DFT results

scandium orthotantalate [Pc] by SevenNet-l3i5 (machine-learned potential) → conventional cell volume (Z = 2) 135.0 Å³
TiAl$_2$CaO$_6$ [I$\bar{4}$2m] by RPBE → conventional cell volume (20 atoms) 201.5 Å³
NiNb [Pmma] by r²SCAN+rVV10 → conventional cell volume 55.84 Å³, number of formula units Z 2, volume per atom 13.96 Å³
LuFCl$_2$ [C2/c] by SevenNet-0 (machine-learned potential) → conventional cell volume (Z = 4) 316.2 Å³, volume per atom 19.76 Å³
Pb$_3$KF$_7$ [R3m] by DFT-r2SCAN → conventional cell volume (hexagonal axes) 622.1 Å³, number of formula units Z 3
SrIn2O4 [Pnma] by vdW-DF2 → conventional cell volume (Z = 4) 405.4 Å³, volume per atom 14.48 Å³
Al$_2$NP [P3m1] by PET-OMat-S (machine-learned potential) → conventional cell volume (4 atoms) 60.98 Å³
BiAuNF [P3m1] by optB88-vdW → conventional cell volume 77.45 Å³, number of formula units Z 1
CuHgBa$_2$O$_4$ [P4/mmm] by PET-OMat-S (machine-learned potential) → conventional cell volume (Z = 1) 151.7 Å³, volume per atom 18.97 Å³
Ni$_3$Pt$_5$Co$_2$Si$_5$ [R3m] by DFT-PBEsol → conventional cell volume (hexagonal axes) 633.4 Å³, number of atoms in the cell 45
Ti4RhAu [P4/mmm] by MACE-MPA-0 (machine-learned potential) → conventional cell volume 97.45 Å³, number of atoms in the cell 6
IrTa$_8$ [I4/mmm] by DFT-r2SCAN → conventional cell volume (18 atoms) 314.5 Å³, volume per atom 17.47 Å³
Sn$_2$AlGaFe$_4$ [Pmmm] by DFT-PBEsol → conventional cell volume 104.5 Å³, number of atoms in the cell 8, volume per atom 13.07 Å³
GaNiTa$_4$ [P4/mcc] by DFT-r2SCAN → conventional cell volume (Z = 2) 193.9 Å³, volume per atom 16.16 Å³
caesium chromium triiodide [C2/c] by r²SCAN+rVV10 → conventional cell volume (20 atoms) 775.2 Å³
Zn$_5$Ni$_4$Ir [P4/mmm] by MACE-MPA-0 (machine-learned potential) → conventional cell volume 124.9 Å³, number of formula units Z 1